Q: What does r²SCAN+rVV10 give for Br6In2Rb (#81)?
A: The total spin moment is 0.00 μB/formula unit.

Task: estimate the r²SCAN+U result for Co2Cs7O10 (#69).
Answer: total spin moment 11.00 μB/formula unit

Task: estimate the DFT-LDA result for CoF6K2Pt (#123) (remark: doubtful: a missing or small moment may come from starting with too little spin, or none; another spin order may be lower).
Answer: total spin moment 2.52 μB/formula unit

Task: estimate the AM05 result for CuNi3Pt4 (#139) (remark: another spin order may be lower).
Answer: total spin moment 3.34 μB/formula unit

Task: estimate the r²SCAN result for N6ScTi4 (#12).
Answer: total spin moment 0.00 μB/formula unit

Task: estimate the OFR2 result for Al2MnSi (#194).
Answer: total spin moment 0.00 μB/formula unit

Task: estimate the GGA-PBEsol result for Ag3V (#139) (remark: not the ground state).
Answer: total spin moment 2.72 μB/formula unit

Q: What does r²SCAN+D4 give for GeS2-II?
A: The total spin moment is 0.00 μB/formula unit.

Task: estimate the r²SCAN result for Au3Li (#139).
Answer: total spin moment 0.00 μB/formula unit

Task: estimate the BLYP result for RbFeMo2O8 (P-3m1) (remark: in its own antiferromagnetic order).
Answer: total spin moment 0.00 μB/formula unit

Q: What does r²SCAN give for BaSrHgF6 (P3m1)?
A: The total spin moment is 0.00 μB/formula unit.

Task: estimate the DFT-LDA result for S5Se3Sn2TiV (#6) (remark: another spin order may be lower).
Answer: total spin moment 0.97 μB/formula unit

Task: estimate the r²SCAN+U result for Ca6Co3O12Rh (#148).
Answer: total spin moment 4.00 μB/formula unit

Q: What does r²SCAN+rVV10 give for MnRhBi3 (Cmmm)?
A: The total spin moment is 0.00 μB/formula unit.

Task: estimate the r²SCAN result for Co7W (#139) (remark: another spin order may be lower).
Answer: total spin moment 9.91 μB/formula unit

Task: estimate the r²SCAN result for BiCa2Ge2 (#127).
Answer: total spin moment 0.00 μB/formula unit